At the DFT-PBEsol level, Nb₂LiO₅ (Cmmm) shows a volume of the conventional unit cell (Z = 2) of 192.4 Å³.
At the DFT (r2SCAN) level, HgSb₂ (Pna2₁) shows a volume of the conventional unit cell of 429.7 Å³, a number of atoms in the cell of 12 and a volume per atom of 35.81 Å³.
At the r²SCAN+D3(BJ)-ATM level, In₆SnTe₁₀ (R-3m) shows a volume of the conventional unit cell (hexagonal axes) of 1604 Å³ and a number of formula units Z of 3.
According to r²SCAN+rVV10, FeNbSe3 (P21/m) has a volume of the conventional unit cell (10 atoms) of 219.5 Å³ and a volume per atom of 21.95 Å³.
According to PET-OMAD-S (machine-learned potential), Sb (Pm-3m) has a volume of the conventional unit cell (1 atom) of 28.69 Å³.
At the DFT (r2SCAN) level, YCs₃F₆ (Fm-3m) shows a volume of the conventional unit cell of 978.6 Å³ and a number of formula units Z of 4.
According to r²SCAN+rVV10, ZrWTc2 (Fm-3m) has a volume of the conventional unit cell (16 atoms) of 256.5 Å³.
At the DFT (r2SCAN) level, WTh₃N₆ (Cmc2₁) shows a volume of the conventional unit cell of 646.8 Å³ and a number of formula units Z of 4.
At the r²SCAN+U level, MoWO₆ (P-1) shows a volume of the conventional unit cell of 211.0 Å³ and a number of formula units Z of 2.
At the DFT (r2SCAN) level, HfTaN (Cmmm) shows a volume of the conventional unit cell of 172.4 Å³ and a number of atoms in the cell of 12.
According to r²SCAN+rVV10, molybdenum monophosphide (P-6m2) has a volume of the conventional unit cell of 28.67 Å³ and a number of atoms in the cell of 2.
At the MACE-MPA-0 (machine-learned potential) level, GaNi₂Mn (P4/mmm) shows a volume of the conventional unit cell of 49.66 Å³, a number of formula units Z of 1 and a volume per atom of 12.41 Å³.